Computed values

| Formula | Symmetry | Case | Theory | Remark | Result |
|---|---|---|---|---|---|
| film of Ti3Pt on SiGe(110) | - | - | r2SCAN | - | interfacial energy 0.20 J m-2 |
| Ir1 P1 Te1 | Pbca | C dopant on a P site | r²SCAN with HSE06 band edges | further charges may be stable | N_unpaired (q = 0) 1; N_unpaired (q = -1) 0.00 |
| N2 Ta1 Ti1 | Pmmn | - | PBEsol | - | electronic DOS in a window of about ±0.2 eV centered on the Fermi energy 0.386 states/eV per atom; Hill shear modulus 179.0 GPa; Young's modulus (Voigt–Reuss–Hill average) 452.7 GPa; isotropic Poisson ratio (VRH) 0.265; longitudinal sound velocity vl (polycrystalline) 7.202 km s⁻¹; aggregate shear-wave velocity VS 4.073 km s⁻¹ |
| Fe4 Nb1 V1 | F-43m | - | r2SCAN | - | incompressibility 142 GPa |
| Ca2 Ge3 In1 Pd4 | P-4m2 | - | r2SCAN | - | average Bader volume of Ca 14.1 Å³; average Bader volume of Pd 22.1 Å³; average Bader volume of In 19.9 Å³; average Bader volume of Ge 19.4 Å³ |
| Ge1 Rh2 Te1 Zr2 | P-4m2 | (100) slab | PBEsol | may be polar | surface energy per unit area 1.73 J m-2 |
| Ge1 S7 Sb4 | P21/m | N dopant on a S site, site 2e at 0.26 0.25 0.46, in the growth that favours it most | r²SCAN+rVV10 with HSE06 band edges | - | formation energy (EF = Eg/2) 2.16 eV |
| Na3RhTi2S6 | C2/m | - | r2SCAN | - | VBM offset between the two spin channels 1.46 eV; CBM offset between the two spin channels 0.20 eV |